DFT results

Within r2SCAN, Cu2SnTe3 (copper tin telluride) [Imm2, orthorhombic] is found to have a volume of the unit cell (Z = 2) of 344.4 Å³.